Crystal & Symmetry & Method & Volume of the conventional unit cell [Å³] & Number of formula units Z \\
\hline
cesium copper selenide CsCuSe & Cmcm & HSE06 & 453.9 & 4 \\